Calculations on AuIn (P63/mmc) with LDA yield a unit cell volume of 84.55 Å³ and a number of atoms in the cell of 4. Calculations on BInPSb (P21/m) with PBEsol yield a unit cell volume (8 atoms) of 164.7 Å³ and a volume per atom of 20.59 Å³.